First-principles data

Q: What does HSE12 give for U2PN2 (P-3m1)?
A: The total spin moment is 3.0 μB per formula unit.

Task: estimate the r2SCAN+U result for Ni4GeVO8 (I-4m2).
Answer: total spin moment 0.00 μB/formula unit

Task: estimate the r2SCANh result for RbNaMoO4 (Cc).
Answer: total spin moment 0.00 μB per formula unit

Task: estimate the r2SCAN result for Al6Ag2AsP3S4 (Pmc21).
Answer: total magnetic moment per formula unit 0.00 μB

Task: estimate the r2SCAN result for Ti9W11N20 (Pm).
Answer: magnetic moment 0.00 μB per formula unit

Q: What does HSE06 give for Sb2TeO8 (P21/c)?
A: The net magnetic moment is 0.00 μB per formula unit.

Task: estimate the r2SCAN result for NiFe3Mn (I4mm) (remark: another spin order may be lower).
Answer: magnetic moment 12.64 μB/formula unit

Task: estimate the r2SCAN+U result for Ta4Cu2O11 (Cc).
Answer: magnetic moment per formula unit 0.00 μB

Q: What does r2SCAN give for AgKTe (P63/mmc)?
A: The net magnetic moment is 0.00 μB/formula unit.

Task: estimate the MS2 result for ytterbium hexaboride (Pm-3m).
Answer: net moment 0.20 μB/formula unit

Q: What does r2SCAN give for MgGe2As2 (I41/amd)?
A: The magnetic moment is 0.00 μB/formula unit.

Q: What does r2SCAN give for Al7ZnSc3Ge (I4/mmm)?
A: The total magnetic moment per formula unit is 0.00 μB.

Task: estimate the r2SCAN+D4 result for Zr2TiS6 (P-31m).
Answer: total spin moment 0.00 μB/formula unit

Task: estimate the r2SCAN+U result for SrMnC2O6 (P-1).
Answer: magnetic moment 0.00 μB per formula unit

Task: estimate the HSE06 result for Heusler AlCo2Nb.
Answer: net magnetic moment 2.00 μB/formula unit

Task: estimate the r2SCAN result for AgNi8Ca3 (R3m).
Answer: net moment per formula unit 2.50 μB